With r2SCAN, we obtain for KCo2Se2 [I4/mmm] an electron DOS mass m_de of 13 m0, a CB effective density of states at room temperature of 1.1e+21 cm^-3, a separation between the lowest conduction band and the next one of the same spin of 0.00 eV, a valence-band hole effective mass of 1.6 m0, a density of states effective mass of holes of 2.5 m0 and a VB effective density of states at room temperature of 9.9e+19 cm^-3.
Calculations on KO15P5Pb2 [No. 7] with r2SCAN yield an electron DOS mass m_de of 1.4 m0, a CB effective density of states at room temperature of 4e+19 cm^-3, a gap to the next-higher conduction band of 0.51 eV, a valence-band hole effective mass of 3.8 m0, a density of states effective mass of holes of 4.7 m0 and a VB effective density of states at room temperature of 2.6e+20 cm^-3.
Calculations on PbPd(BO3)2 [R-3] with r2SCAN yield an electron DOS mass m_de of 6.0 m0, a CB effective density of states at room temperature of 3.7e+20 cm^-3, a gap to the next-higher conduction band of 0.18 eV, a valence-band hole effective mass of 2.2 m0, a density of states effective mass of holes of 5.7 m0 and a VB effective density of states at room temperature of 3.4e+20 cm^-3.
Calculations on Hg2K2STe2 [No. 12] with r2SCAN+rVV10 yield an electron DOS mass m_de of 0.62 m0, a CB effective density of states at room temperature of 1.2e+19 cm^-3, a gap to the next-higher conduction band of 1.66 eV, a valence-band hole effective mass of 0.77 m0, a density of states effective mass of holes of 2.3 m0 and a VB effective density of states at room temperature of 8.6e+19 cm^-3.
Calculations on francium tin phosphide (FrSnP) [No. 186] with r2SCAN+rVV10 yield an electron DOS mass m_de of 0.18 m0, a CB effective density of states at room temperature of 1.9e+18 cm^-3, a gap to the next-higher conduction band of 0.53 eV, a valence-band hole effective mass of 0.32 m0, a density of states effective mass of holes of 0.96 m0 and a VB effective density of states at room temperature of 2.4e+19 cm^-3.
With r2SCAN+rVV10, we obtain for GaPSSe3 [No. 1] an electron DOS mass m_de of 0.73 m0, a CB effective density of states at room temperature of 1.6e+19 cm^-3, a gap to the next-higher conduction band of 0.90 eV, a valence-band hole effective mass of 0.76 m0, a density of states effective mass of holes of 0.73 m0 and a VB effective density of states at room temperature of 1.6e+19 cm^-3.
With r2SCAN, we obtain for B2CaLi4O6 [No. 58] an electron DOS mass m_de of 0.65 m0, a CB effective density of states at room temperature of 1.3e+19 cm^-3, a gap to the next-higher conduction band of 0.74 eV, a valence-band hole effective mass of 14 m0, a density of states effective mass of holes of 20 m0 and a VB effective density of states at room temperature of 2.3e+21 cm^-3.
With r2SCAN+rVV10, we obtain for C4H5BrN2S [No. 29] an electron DOS mass m_de of 21 m0, a CB effective density of states at room temperature of 2.3e+21 cm^-3, a gap to the next-higher conduction band of 0.00 eV, a valence-band hole effective mass of 5.8 m0, a density of states effective mass of holes of 6.4 m0 and a VB effective density of states at room temperature of 4.1e+20 cm^-3.
With r2SCAN, we obtain for magnesium zinc arsenide (Mg2ZnAs2) [No. 156] an electron DOS mass m_de of 0.83 m0, a CB effective density of states at room temperature of 1.9e+19 cm^-3, a gap to the next-higher conduction band of 1.12 eV, a valence-band hole effective mass of 0.45 m0, a density of states effective mass of holes of 0.74 m0 and a VB effective density of states at room temperature of 1.6e+19 cm^-3.
With r2SCAN+rVV10, we obtain for lithium niobium bromide (Li2NbBr6) [No. 148] an electron DOS mass m_de of 2.1 m0, a CB effective density of states at room temperature of 7.6e+19 cm^-3, a separation between the lowest conduction band and the next one of the same spin of 0.10 eV, an absolute energy difference between the majority- and minority-spin conduction band edges of 0.49 eV, a valence-band hole effective mass of 3.6 m0 and a density of states effective mass of holes of 3.5 m0.
With r2SCAN+U, we obtain for barium nickel scandium oxide (BaNi2Sc8O15) [No. 36] an electron DOS mass m_de of 16 m0, a CB effective density of states at room temperature of 1.6e+21 cm^-3, a separation between the lowest conduction band and the next one of the same spin of 0.00 eV, a valence-band hole effective mass of 38 m0, a density of states effective mass of holes of 18 m0 and a VB effective density of states at room temperature of 2e+21 cm^-3.
With r2SCAN, we obtain for O6PbSe2 [No. 14] an electron DOS mass m_de of 1.3 m0, a CB effective density of states at room temperature of 3.6e+19 cm^-3, a gap to the next-higher conduction band of 1.23 eV, a valence-band hole effective mass of 2.8 m0, a density of states effective mass of holes of 3.1 m0 and a VB effective density of states at room temperature of 1.4e+20 cm^-3.
With r2SCAN+U+rVV10, we obtain for sodium strontium manganese chloride (Na2SrMnCl6) [No. 146] an electron DOS mass m_de of 4.6 m0, a CB effective density of states at room temperature of 2.5e+20 cm^-3, a separation between the lowest conduction band and the next one of the same spin of 0.01 eV, an absolute energy difference between the majority- and minority-spin conduction band edges of 0.06 eV, a valence-band hole effective mass of 9.4 m0 and a density of states effective mass of holes of 11 m0.
Calculations on Li4Se4Si [No. 63] with r2SCAN yield an electron DOS mass m_de of 1.0 m0, a CB effective density of states at room temperature of 2.7e+19 cm^-3, a gap to the next-higher conduction band of 0.73 eV, a valence-band hole effective mass of 1.0 m0, a density of states effective mass of holes of 1.3 m0 and a VB effective density of states at room temperature of 3.8e+19 cm^-3.
Calculations on Cs3Ag2NpBr9 [P-3m1] with r2SCAN+rVV10 yield an electron DOS mass m_de of 7.6 m0, a CB effective density of states at room temperature of 5.2e+20 cm^-3, a separation between the lowest conduction band and the next one of the same spin of 0.00 eV, a valence-band hole effective mass of 2.5 m0, a density of states effective mass of holes of 3.2 m0 and a VB effective density of states at room temperature of 1.5e+20 cm^-3.
With r2SCAN+rVV10, we obtain for strontium samarium indium bromide (SrSmInBr6) [No. 163] an electron DOS mass m_de of 2.8 m0, a CB effective density of states at room temperature of 1.2e+20 cm^-3, a gap to the next-higher conduction band of 0.03 eV, a valence-band hole effective mass of 0.79 m0, a density of states effective mass of holes of 0.75 m0 and a VB effective density of states at room temperature of 1.6e+19 cm^-3.
With r2SCAN, we obtain for CMgN2 [No. 62] an electron DOS mass m_de of 3.2 m0, a CB effective density of states at room temperature of 1.5e+20 cm^-3, a gap to the next-higher conduction band of 0.00 eV, a valence-band hole effective mass of 2.3 m0, a density of states effective mass of holes of 9.1 m0 and a VB effective density of states at room temperature of 6.9e+20 cm^-3.
Calculations on lanthanum rhodium oxide (La4Rh4O11) [No. 6] with r2SCAN yield an electron DOS mass m_de of 3.6 m0, a CB effective density of states at room temperature of 1.7e+20 cm^-3, a gap to the next-higher conduction band of 0.51 eV, a valence-band hole effective mass of 0.28 m0, a density of states effective mass of holes of 1.4 m0 and a VB effective density of states at room temperature of 4.3e+19 cm^-3.
Calculations on F4NaO2Re [No. 113] with r2SCAN+rVV10 yield an electron DOS mass m_de of 22 m0, a CB effective density of states at room temperature of 2.6e+21 cm^-3, a gap to the next-higher conduction band of 0.00 eV and a valence-band separation E_v1 − E_v2 of 0.00 eV.
Calculations on potassium magnesium cobalt hydride (KMgCoH6) [No. 149] with r2SCAN yield an electron DOS mass m_de of 4.0 m0, a CB effective density of states at room temperature of 2e+20 cm^-3, a gap to the next-higher conduction band of 1.11 eV, a valence-band hole effective mass of 44 m0, a density of states effective mass of holes of 36 m0 and a VB effective density of states at room temperature of 5.3e+21 cm^-3.
With r2SCAN+U, we obtain for 2H-CoO3Sr an electron DOS mass m_de of 8.5 m0, a CB effective density of states at room temperature of 6.2e+20 cm^-3, a separation between the lowest conduction band and the next one of the same spin of 0.00 eV, an absolute energy difference between the majority- and minority-spin conduction band edges of 0.31 eV, a valence-band hole effective mass of 3.1 m0 and a density of states effective mass of holes of 2.5 m0.
Calculations on rubidium sodium neptunium bromide (RbNaNp2Br8) [No. 2] with r2SCAN+rVV10 yield an electron DOS mass m_de of 11 m0, a CB effective density of states at room temperature of 9.3e+20 cm^-3, a separation between the lowest conduction band and the next one of the same spin of 0.00 eV, an absolute energy difference between the majority- and minority-spin conduction band edges of 0.82 eV, a valence-band hole effective mass of 5.9 m0 and a density of states effective mass of holes of 3.5 m0.
With r2SCAN+U, we obtain for B3Ba3FeO9 [No. 148] an electron DOS mass m_de of 25 m0, a CB effective density of states at room temperature of 3.1e+21 cm^-3, a separation between the lowest conduction band and the next one of the same spin of 0.00 eV, an absolute energy difference between the majority- and minority-spin conduction band edges of 0.06 eV, a valence-band hole effective mass of 9.9 m0 and a density of states effective mass of holes of 8.1 m0.
Calculations on BBaS4Y [No. 11] with r2SCAN yield an electron DOS mass m_de of 1.2 m0, a CB effective density of states at room temperature of 3.5e+19 cm^-3, a gap to the next-higher conduction band of 0.88 eV, a valence-band hole effective mass of 0.92 m0, a density of states effective mass of holes of 1.6 m0 and a VB effective density of states at room temperature of 5e+19 cm^-3.
Calculations on lithium calcium plutonium chloride (Li2CaPuCl8) [No. 2] with r2SCAN+rVV10 yield an electron DOS mass m_de of 13 m0, a CB effective density of states at room temperature of 1.2e+21 cm^-3, a separation between the lowest conduction band and the next one of the same spin of 0.34 eV, an absolute energy difference between the majority- and minority-spin conduction band edges of 1.03 eV, a valence-band hole effective mass of 7.2 m0 and a density of states effective mass of holes of 4.6 m0.
With r2SCAN, we obtain for barium tantalum oxide (BaTa2O6) [No. 123] an electron DOS mass m_de of 0.98 m0, a CB effective density of states at room temperature of 2.4e+19 cm^-3, a gap to the next-higher conduction band of 0.05 eV, a valence-band hole effective mass of 2.2 m0, a density of states effective mass of holes of 4.8 m0 and a VB effective density of states at room temperature of 2.7e+20 cm^-3.
Calculations on LiBaAuS2 [P2/c] with r2SCAN+rVV10 yield an electron DOS mass m_de of 0.55 m0, a CB effective density of states at room temperature of 1e+19 cm^-3, a gap to the next-higher conduction band of 0.96 eV, a valence-band hole effective mass of 0.86 m0, a density of states effective mass of holes of 0.91 m0 and a VB effective density of states at room temperature of 2.2e+19 cm^-3.
With r2SCAN+U, we obtain for NaPb2VF8 [P-1] an electron DOS mass m_de of 22 m0, a CB effective density of states at room temperature of 2.5e+21 cm^-3, a separation between the lowest conduction band and the next one of the same spin of 1.17 eV, a density of states effective mass of holes of 20 m0, a VB effective density of states at room temperature of 2.2e+21 cm^-3 and a separation of the two highest valence bands in the VBM spin channel of 0.04 eV.
With r2SCAN+rVV10, we obtain for potassium lanthanum cerium sulfide (K3La3CeS8) [No. 166] an electron DOS mass m_de of 30 m0, a CB effective density of states at room temperature of 4.1e+21 cm^-3, a gap to the next-higher conduction band of 0.15 eV, a valence-band hole effective mass of 3.8 m0, a density of states effective mass of holes of 13 m0 and a VB effective density of states at room temperature of 1.1e+21 cm^-3.
With r2SCAN+rVV10, we obtain for strontium tin telluride (SrSn3Te4) [No. 123] an electron DOS mass m_de of 0.40 m0, a CB effective density of states at room temperature of 6.4e+18 cm^-3, a gap to the next-higher conduction band of 0.00 eV, a valence-band hole effective mass of 0.062 m0, a density of states effective mass of holes of 0.092 m0 and a VB effective density of states at room temperature of 7e+17 cm^-3.
Calculations on rubidium lanthanum magnesium selenide (RbLaMgSe3) [No. 63] with r2SCAN+rVV10 yield an electron DOS mass m_de of 0.82 m0, a CB effective density of states at room temperature of 1.9e+19 cm^-3, a gap to the next-higher conduction band of 0.21 eV, a valence-band hole effective mass of 2.4 m0, a density of states effective mass of holes of 6.5 m0 and a VB effective density of states at room temperature of 4.1e+20 cm^-3.
With r2SCAN+rVV10, we obtain for thallium sulfide (Tl2S) [No. 157] an electron DOS mass m_de of 2.3 m0, a CB effective density of states at room temperature of 8.5e+19 cm^-3, a gap to the next-higher conduction band of 0.44 eV, a valence-band hole effective mass of 0.66 m0, a density of states effective mass of holes of 2.1 m0 and a VB effective density of states at room temperature of 7.5e+19 cm^-3.